Calculated properties

Compound, Space group, System, Method, Remark, Result
zirconium nitride fluoride, P2_1/c, "temperature: 600, carriers: holes, doping: 19", r2SCAN, -, "p-type power factor anisotropy at 600 K (AMSET, best-axis peak over worst-axis value at the same doping) 235.6; ZT_max (p-type, T = 600 K, κph assumed) 0.67; deformation potential E_def of the valence band 2.9 eV; high-frequency dielectric constant used as input to AMSET 5.6; DC dielectric constant specified in the AMSET settings 21.0; effective energy of the polar optical phonons 72 meV"
Ge2Sn4Se5Te, P3m1, -0.5% equibiaxial strain in (11-20), SevenNet-l3i5 (machine-learned potential), -, lowest Γ-point phonon frequency excluding acoustic modes (imaginary reported as negative) 24.21 cm⁻¹
ordered Ga0.6Al0.4As0.2Sb0.8, R3m, -, PET-OMAD-S (machine-learned potential), without LO-TO splitting, highest Γ-point phonon frequency 325 cm⁻¹
In2Te2Se, Cc, point defect V_Se, r2SCAN+rVV10 with HSE06 band edges, -, number of unpaired electrons (q = 0) 0.00; number of unpaired electrons (q = -1) 1; number of unpaired electrons (q = -2) 0.00
ordered AgIn0.5Ga0.5Se2, I-4, holes, r2SCAN + SOC, "The undoped crystal's own electrons and holes change the coefficient by 10 μV/K or more up to 10¹⁸ per cm³ at 600 K and up to 10¹⁹ at 900 K, and the second set's often at heavier doping and lower temperature too. Those values, of which some even have their sign reversed, hang on the gap, and on giving electrons and holes the same relaxation time. r2SCAN usually makes a gap too narrow. HSE06 gives these bands a gap of 1.15 eV", absolute Seebeck coefficient S(T = 300 K) at doping level N = 1e+18 cm⁻³ 458 μV/K; absolute Seebeck coefficient S(T = 300 K) at doping level N = 1e+19 cm⁻³ 272 μV/K; absolute Seebeck coefficient S(T = 300 K) at doping level N = 1e+20 cm⁻³ 137 μV/K; absolute Seebeck coefficient S(T = 300 K) at doping level N = 1e+21 cm⁻³ 59 μV/K
"Fm-3m LaS(100) on P63/mmc Co(0001), fit 3", -, -, r2SCAN+rVV10, -, ideal work of separation 1.97 J m-2; shortest nearest-neighbor distance across the interface 2.42 Å; contact potential difference Φ(LaS) − Φ(Co) -3.05 eV
Na4UO2(CO3)3, Cc, -, r2SCAN, -, calculated smallest same-k valence-to-conduction gap with SOC 2.35 eV
FeRh4Zn2Sn, P4/mmm, -, r2SCAN, -, N(EF) 0.19 per eV per atom
AlB2-type DyGa2, -, -, r2SCAN, -, "mean ε2 over 800–2500 nm (interband only, no Drude term) 9.9"
La2Hf3NTe2, I4/mmm, -, r2SCAN, -, formation energy from the elements -1.29 eV per atom
TaIrSi, F-43m, -, r2SCANh, -, net spin moment 0.00 Bohr magnetons per atom
film of TiGe2 on β-Ga2O3 (100), -, -, r2SCAN, -, interfacial energy per unit area (γ_int) -1.41 J m-2
ordered AlP0.8Sb0.2, Cm, -, HSE06, -, formation energy from the elements -0.61 eV per atom
Mo2.25Ta0.75B2, P4/mbm, random substitutional alloy, r2SCAN, -, mixing energy per atom (ΔE_mix) -14.4 meV per atom; symmetric Margules parameter W -0.128 eV per shared site; crystallographic density Dx 10.63 g/cc; excess volume relative to Vegard's law 0.0 %
scandium dihydrogen phosphate, R3c, -, r2SCAN, -, "rms displacement of O along c at 298 K 0.144 Å; root mean square atomic displacement (O, ⊥ c, 298 K) 0.161 Å"
CeNi2Sn2, I4/mmm, -, r2SCAN, -, absolute value of the spin moment μS at the Ce site (SOC included) 0.99 Bohr magnetons